Calculated properties

Hg$_2$Al$_2$S$_5$ (space group C2, #5) by DFT (r2SCAN) -> unit cell volume (18 atoms) 421.9 Å³
ScIr$_2$Ga$_2$ (space group P4/mbm, #127) by DFT (r2SCAN) -> unit cell volume (Z = 2) 154.0 Å³, volume per atom 15.40 Å³